{"compound": "TiB2 deposited on InGaAs2 (001)", "method": "r2SCAN meta-GGA", "interfacial energy γ [J/m^2]": 2.20}
{"compound": "W2B deposited on β-Ga2O3 (001)", "method": "r2SCAN meta-GGA", "interfacial energy γ [J/m^2]": 2.55}
{"compound": "ZrRu deposited on ZnSe (001)", "method": "r2SCAN meta-GGA", "interfacial energy γ [J/m^2]": 0.53}
{"compound": "AuIn2 deposited on H-terminated diamond (111)", "method": "r2SCAN meta-GGA", "interfacial energy γ [J/m^2]": -0.44}
{"compound": "Rh2Ge deposited on AlP (001)", "method": "r2SCAN meta-GGA", "interfacial energy γ [J/m^2]": 0.68}
{"compound": "Er3Si5 deposited on Si (111), with segregated Pd", "method": "r2SCAN meta-GGA", "interfacial energy γ [J/m^2]": -0.11}
{"compound": "ZrMo2 deposited on AlP (001)", "method": "r2SCAN meta-GGA", "interfacial energy γ [J/m^2]": 0.31}
{"compound": "Sb deposited on AlP (001)", "method": "r2SCAN meta-GGA", "interfacial energy γ [J/m^2]": 0.92}